Computed values

According to PET-MAD-S 1.6 (machine-learned potential), Pb$_{4}$HgS$_{5}$ (space group I4/mmm) has a unit-cell volume of 522.4 Å³ and a number of atoms in the cell of 20.

At the PBEsol level, GeZr$_{4}$O$_{10}$ (space group I4/mmm) shows a unit cell volume (30 atoms) of 316.9 Å³.

According to HSE06, Ir$_{2}$Sn (space group Pnma) has a cell volume of 190.0 Å³ and a number of atoms in the cell of 12.

At the HSE06 level, In3AlN4 (space group Pm) shows a conventional cell volume (8 atoms) of 112.4 Å³.

At the MACE-MPA-0 (machine-learned potential) level, TaSi2CGe2 (space group P3m1) shows a unit cell volume (12 atoms) of 213.3 Å³.

According to r²SCAN+rVV10, PdC$_{6}$N$_{2}$H$_{18}$Cl$_{2}$ (space group C2/m) has a conventional cell volume (58 atoms) of 535.9 Å³ and a volume per atom of 9.240 Å³.

At the PET-OMat-S (machine-learned potential) level, In3Al4P4As3 (space group R3m) shows a cell volume V (hexagonal axes) of 1021 Å³, a number of atoms in the cell of 42 and a volume per atom of 24.31 Å³.

At the r²SCAN+U level, MgRh$_{2}$TiO$_{6}$ (space group Pc) shows a unit cell volume of 200.4 Å³ and a number of atoms in the cell of 20.

At the r²SCAN+rVV10 level, SnGeO$_{3}$ (space group C2/m) shows a cell volume V of 269.9 Å³, a number of atoms in the cell of 20 and a volume per atom of 13.49 Å³.

At the GFN1-xTB (tight binding) level, NbW3S3Se5 (space group P3m1) shows a unit cell volume of 213.7 Å³, a number of formula units Z of 1 and a volume per atom of 17.80 Å³.

According to r²SCAN+rVV10, Sn$_{2}$P$_{2}$S$_{6}$ (space group Cm) has a cell volume of 507.8 Å³, a number of atoms in the cell of 20 and a volume per atom of 25.39 Å³.

According to PBEsol, ScAlN2 (space group P4/mmm) has a volume of the conventional unit cell of 39.71 Å³ and a number of formula units Z of 1.

At the MACE-MPA-0 (machine-learned potential) level, YO$_{2}$ (space group C2/m) shows a unit cell volume of 159.2 Å³ and a number of formula units Z of 4.

According to r²SCANh, RaTiO$_{3}$ (space group Cmcm) has a conventional cell volume of 374.6 Å³ and a number of formula units Z of 4.

According to PBE, YAgF$_{4}$ (space group R$\bar{3}$m) has a volume of the conventional unit cell (hexagonal axes) of 274.5 Å³ and a number of atoms in the cell of 18.

At the rev-vdW-DF2 level, B$_{6}$N$_{5}$P (space group P$\bar{6}$2m) shows a volume of the unit cell (12 atoms) of 120.1 Å³ and a volume per atom of 10.01 Å³.

At the r²SCAN+U level, Na$_{2}$LiCoF$_{6}$ (space group I4/m) shows a unit cell volume (20 atoms) of 210.2 Å³.

At the HSE06 level, TiNbMoAl (space group P4mm) shows a cell volume V (4 atoms) of 65.08 Å³.

At the PBE level, B2 CuZn shows a unit cell volume (2 atoms) of 26.13 Å³ and a volume per atom of 13.07 Å³.

At the r²SCAN+U level, inverse spinel MnGa$_{2}$O$_{4}$ (space group P4$_{1}$22) shows a unit cell volume (Z = 4) of 298.2 Å³.

According to r2SCAN, Zr2CuAs (space group Amm2) has a unit cell volume (8 atoms) of 144.3 Å³ and a volume per atom of 18.04 Å³.

At the r²SCAN+U level, FeCl$_{3}$ (space group Fddd) shows a conventional cell volume of 1542 Å³ and a number of formula units Z of 16.

At the HSE06 level, Cs$_{2}$AgVS$_{4}$ (space group Fddd) shows a cell volume (Z = 8) of 2067 Å³.

At the PBEsol level, CsBH$_{4}$ (space group F$\bar{4}$3m) shows a unit-cell volume (Z = 4) of 375.0 Å³ and a volume per atom of 15.63 Å³.

According to r2SCAN, Zn<sub>2</sub>MgAsClI<sub>2</sub> (space group Pm, #6) has a unit cell volume (Z = 1) of 211.1 Å³.

At the PBE+U level, Fe$_{4}$MnO$_{8}$ (space group C2/m) shows a volume of the conventional unit cell of 316.4 Å³, a number of atoms in the cell of 26 and a volume per atom of 12.17 Å³.

At the r2SCAN level, Sr$_{2}$Au$_{6}$AlSi (space group R$\bar{3}$m) shows a volume of the unit cell (hexagonal axes) of 681.3 Å³, a number of formula units Z of 3 and a volume per atom of 22.71 Å³.

At the HSE06+D3 level, Cs$_{2}$Te (space group Pnma) shows a cell volume V of 550.2 Å³ and a number of formula units Z of 4.

At the LDA level, CdCuO2 (space group R3m) shows a cell volume V (hexagonal axes) of 156.8 Å³ and a number of atoms in the cell of 12.

At the HSE06+D3 level, LaHCl$_{2}$ (space group R3m) shows a cell volume V (hexagonal axes) of 277.8 Å³ and a number of atoms in the cell of 12.

At the PBEsol level, TiNb2CN2 (space group Imm2) shows a volume of the conventional unit cell of 123.7 Å³ and a number of formula units Z of 2.

At the PET-OMAD-S+D3(BJ) (machine-learned potential) level, RbKTiCl$_{6}$ (space group I$\bar{4}$) shows a unit-cell volume of 436.9 Å³ and a number of atoms in the cell of 18.